Simulation summary

Q: What does r²SCAN give for Ho$_2$Ni$_2$In (space group No. 127)?
A: The ε″ (interband, 3 eV) is 12 and the ε″ (interband, 5 eV) is 6.8.

Task: estimate the r²SCAN+rVV10 result for InSnTe (space group No. 166).
Answer: bulk elastic modulus 27 GPa

Q: What does r²SCAN+rVV10 with HSE06 band edges give for the cubic CuCl (110)/tetragonal CuAlS$_2$ (110) heterojunction (remark: this method missed its lab check)?
A: The valence band step from the substrate to the film is 0.01 eV and the conduction band step from the substrate to the film is -0.76 eV.

Task: estimate the r²SCAN+U result for SrLaFe$_2$O$_6$ (space group No. 155).
Answer: Sr-site V$_{zz}$ 2.17 ×10²¹ V/m², η$_Q$(Sr) 0.00, magnitude of C$_Q$(Sr) 16.0 MHz, highest zero-field quadrupole resonance frequency of the Sr nuclei 2.67 MHz, La-site V$_{zz}$ 5.16 ×10²¹ V/m² and η$_Q$(La) 0.00

Q: What does r²SCAN+U give for iron oxyfluoride (space group No. 88)?
A: The Fe-site V$_{zz}$ is -3.53 ×10²¹ V/m², the η$_Q$(Fe) is 0.24, the O-site V$_{zz}$ is -5.73 ×10²¹ V/m², the η$_Q$(O) is 0.57, the magnitude of C$_Q$(O) is 3.54 MHz and the highest zero-field quadrupole resonance frequency of the O nuclei is 1.01 MHz.

Q: What does r²SCAN+rVV10 with HSE06 band edges give for the orthorhombic BaBr$_2$ (100)/rhombohedral Al$_2$O$_3$ (01$\bar{1}$2) heterojunction, fit 2?
A: The valence band step from the substrate to the film is 0.529 eV and the conduction band step from the substrate to the film is -2.47 eV.

Q: What does r²SCAN+U+rVV10 give for Cs$_2$LiMoBr$_6$ (space group No. 225)?
A: The energy above the convex hull is 1 meV/atom and the theoretical density is 4.58 g/cm3.

Task: estimate the r²SCAN+rVV10 result for La$_3$NSe$_3$ (space group No. 62).
Answer: E(VB) − E(VB−1) 0.05 eV

Q: What does r²SCAN+rVV10 give for I4/mmm WSi2(110) on P63/mmc Na3As(0001) (remark: this method failed a lab check: work of separation)?
A: The interfacial work of separation is 0.78 J/m².

Q: What does r²SCAN give for a (10$\bar{1}$) slab of Ba$_2$PdSi (space group No. 11)?
A: The electron work function is 2.23 eV.

Q: What does r²SCAN+U give for RbGaUBr$_6$ (space group No. 163)?
A: The electron density-of-states effective mass is 15 m0, the electron effective density of states (Nc) at room temperature is 1.5e+21 cm⁻³, the gap to the next-higher conduction band in the same spin channel is 0.00 eV, the separation between the spin-up and spin-down conduction band minima is 0.99 eV, the hole effective mass is 5.2 m0 and the m*$_{DOS}$,h is 4.1 m0.

Task: estimate the r²SCAN result for GeSb3 (space group R-3m) (on the lattice of SnSb3).
Answer: density of states N(E) averaged over approximately E$_F$ ± 0.2 eV 0.436 states/eV per atom

Task: estimate the r²SCAN result for YSnI (space group No. 129).
Answer: plasma frequency anisotropy ω$_p$,mid/ω$_p$,max along the principal axes 1, solar absorptivity of a planar surface 60 %, T$_{vis}$ (daylight, 200 nm thick film) 0.00 %, localised surface plasmon Q factor (−ε$_1$/ε$_2$) for 555 nm light 0.00, 555 nm reflectivity 35 % and difference in reflectivity between polarization directions at a wavelength of 555 nm 5 points

Q: What does r²SCAN+rVV10 give for Pd$_5$Te$_4$ (space group No. 12)?
A: The volume is 21.8 Å³ per atom.

Task: estimate the r²SCAN+rVV10 result for La$_2$SbTe (space group No. 59).
Answer: density of states at the Fermi level 0.45 per eV per atom

Q: What does r²SCAN give for TbCoGe (space group No. 62)?
A: The magnitude of C$_Q$(Ge) is 13.9 MHz and the highest zero-field quadrupole resonance frequency of the Ge nuclei is 2.17 MHz.

Q: What does r²SCAN give for AgCu2PSe4 (space group I-42m)?
A: The vibrational Helmholtz free energy at 50 K is 27 meV/atom, the vibrational Helmholtz free energy at 100 K is 21 meV/atom, the vibrational Helmholtz free energy at 200 K is -3 meV/atom, the vibrational Helmholtz free energy at 298 K is -38 meV/atom, the vibrational Helmholtz free energy at 600 K is -189 meV/atom and the vibrational Helmholtz free energy at 1000 K is -448 meV/atom.

Q: What does r²SCAN give for RbNa$_2$PO$_4$ (space group No. 31)?
A: The heat of formation is -2.36 eV per atom.

Task: estimate the HSE result for Ba$_3$SeTe$_2$ (space group No. 71) (remark: without LO-TO splitting).
Answer: highest phonon wavenumber at q = 0 (without LO–TO splitting) 110 cm-1

Task: estimate the HSE06 + SOC result for half-Heusler HfRhSb.
Answer: intrinsic Seebeck coefficient at 900 K with DOS scattering 606 μV K⁻¹

Task: estimate the r²SCAN result for Cs$_2$IrTe$_3$O$_{12}$ (space group No. 12) (remark: without LO-TO splitting).
Answer: highest phonon wavenumber at q = 0 (without LO–TO splitting) 765 cm-1

Task: estimate the r²SCAN + SOC result for La$_2$HfN$_2$S$_2$ (space group No. 139) (remark: The undoped crystal's own electrons and holes change the coefficient by 10 μV/K or more up to 10¹⁸ per cm³ at 900 K, and the second set's often at heavier doping and lower temperature too. Those values hang on the gap, and on giving electrons and holes the same relaxation time. r2SCAN usually makes a gap too narrow. HSE06 gives these bands a gap of 1.62 eV).
Answer: Seebeck coefficient S of the undoped material at 600 K 38 μV K⁻¹ and Seebeck coefficient S of the undoped material at 900 K 21 μV K⁻¹

Q: What does r²SCAN+rVV10 give for FGT (space group No. 194)?
A: The total DOS at the Fermi energy calculated with SOC is 0.40 per eV per atom.

Task: estimate the r²SCAN+rVV10 result for K$_2$SrUSe$_4$ (space group No. 10).
Answer: Sr-site V$_{zz}$ 2.71 ×10²¹ V/m², η$_Q$(Sr) 0.76, magnitude of C$_Q$(Sr) 20.0 MHz and highest zero-field quadrupole resonance frequency of the Sr nuclei 3.17 MHz

Task: estimate the r²SCAN result for BaPt$_2$Cu (space group No. 166).
Answer: unscreened Drude ħω_p 5.02 eV, smallest principal value of unscreened ħω_p 2.21 eV, first (lowest) plasmon energy 21.00 eV, localised surface plasmon Q factor (−ε$_1$/ε$_2$) for 633 nm light 0.06 and α$_s$ (opaque sample) 47 %

Q: What does r²SCAN+rVV10 give for C8H10FeO4 (space group P-1)?
A: The number of electrons in occupied 3d states per Fe atom is 6.1, the Fe 3d-band center vs. VBM (occupied states) is -3.71 eV, the number of electrons in occupied 1s states per H atom is 0.7, the H 1s-band center vs. VBM (occupied states) is -6.45 eV, the number of electrons in occupied 2p states per C atom is 2.5 and the C 2p-band center vs. VBM (occupied states) is -6.63 eV.

Q: What does r²SCAN give for Sc$_3$Cu$_4$Ge$_2$ (space group No. 189)?
A: The ε″ (interband, 0.5 eV) is 21, the ε″ (interband, 0.75 eV) is 19, the ε″ (interband, 1 eV) is 22, the ε″ (interband, 1.25 eV) is 17, the ε″ (interband, 1.5 eV) is 18 and the ε″ (interband, 2 eV) is 20.

Task: estimate the r²SCAN+rVV10 result for the C-terminated W$_2$C (110)/K (110) interface.
Answer: interfacial work of separation 1.28 J/m², work of adhesion (limited to the metal's work of cohesion) 0.26 J/m², contact angle θ 0 degrees and interfacial spacing d 1.90 Å

Task: estimate the r²SCAN result for Mg$_{14}$NiSn (space group No. 38).
Answer: unscreened Drude ħω_p 4.59 eV, smallest principal value of unscreened ħω_p 4.52 eV, first (lowest) plasmon energy 11.56 eV, localised surface plasmon Q factor (−ε$_1$/ε$_2$) for 633 nm light 1.6, α$_s$ (opaque sample) 17 % and luminous transmittance of a 10 nm thick film 18 %

Task: estimate the HSE result for Cs$_4$GaBr$_7$ (space group No. 5).
Answer: calculated E$_g$ 3.72 eV

Task: estimate the HSE result for Mn$_{\mathrm{Mg}}$ in tilasite (CaMg(AsO$_4$)F).
Answer: charge-state transition level (2+/+) referenced to the VBM 1.15 eV, charge-state transition level (2+/+) under the CBM 5.17 eV, charge-state transition level (+/0) referenced to the VBM 2.69 eV and charge-state transition level (+/0) under the CBM 3.62 eV

Task: estimate the r²SCAN + SOC result for HfCrAl$_5$ (space group No. 123).
Answer: orbital moment per Hf atom (M ∥ c) -0.005 Bohr magnetons